C10H14FeN4O12 [P-1], at 4 GPa | rVV10 (remark: without LO-TO splitting) | ω_max(Γ): 3447 cm⁻¹
CaIrSiN [P4/nmm], 193Ir nuclear gamma resonance (NGR) spectrum | r2SCAN | chemical isomer shift of Ir relative to iridium metal: 0.43 mm/s
Al2SiS [I-42d] | HSE06+SOC | undoped Seebeck coefficient at 900 K: -506 uV/K
BaLa2S4 [Pnma] | r2SCAN+rVV10 | centre of gravity of the occupied S 3p states with respect to the top of the valence band: -1.42 eV
amorphous Hf18.18N18.18O45.45Si18.18, Y_Hf defect, average over sites, Fermi level at the valence band maximum, relative to Y and Hf metals, both hcp | r2SCAN (remark: the same calculation in HSE06 failed its lab check in oxides; a learned potential made the glass) | defect formation energy (q = 0): 1.30 eV | defect formation energy (q = -1): 1.57 eV
antimony tritelluride (Sb2Te3) [C2/m] | r2SCAN shifted to the HSE06 gap+SOC | long-wavelength refractive index: 5.46 | high-frequency dielectric constant: 29.8 | real refractive index (589 nm): 4.70 | long-wavelength Δn: 1.662 | birefringence value (Δn) at λ = 589 nm: 2.690 | E_onset (direct absorption, α = 1/μm): 0.50 eV; vs measured: Sb2Te3 (R-3m): electronic permittivity = 51 (in the basal plane, 300 K, infrared reflectance); Sb2Te3 (trigonal, R-3m): refractive index = 9
C12H22N4 [P-1] | r2SCAN+rVV10 | shortest H–N bond length: 1.01 Å | shortest C–H bond length: 1.09 Å | shortest C–N bond length: 1.31 Å
Ca2Al3Si4 (101) [Cmc21], terminated by a half layer of Ca, with Si beneath | r2SCAN | E_vac − EF: 3.81 eV
Cd5ZnS6 [Pm], V_Cd^0 defect (site 5 of 5), relative to the pure elements, supercell of 24 atoms | PBEsol (remark: doubtful) | formation enthalpy: 3.94 eV
Li2Ga2Se3Te [C2] | SevenNet-0 (machine-learned potential) | minimum optical phonon frequency ω_min at the Γ point (imaginary modes negative): 51.15 cm⁻¹
I4/m Hf5Te4(110)/Im-3m K(100) stack | r2SCAN+rVV10 | work of interfacial separation: 0.428 J/m2 | shortest nearest-neighbor distance across the interface: 3.36 Å | work function of the film minus that of the substrate: 1.27 eV
magnesium sulphide (MgS) [R3m], N_S defect, 3a (0, 0, 0.08) | HSE06 | triple donor level (+3/+2) above Ev: 0.41 eV | triple donor level (+3/+2) below Ec: 4.13 eV | acceptor level (0/-1) above Ev: 1.33 eV | acceptor level (0/-1) below Ec: 3.20 eV
α-RuP4 [P21/c] | HSE06+SOC | undoped Seebeck coefficient at 900 K: 194 uV/K
bismuth pyrostannate (Bi2Sn2O7) [C2/m] | PBEsol | low-frequency dielectric constant: 20.0
Y2ZnSi2 [P4/mbm] | r2SCAN | DOS at the Fermi level: 0.27 per eV per atom
HfTi3N [Amm2] | PET-OMAD-S (machine-learned potential) | max. Γ phonon freq. (computed cell): 563.4 cm⁻¹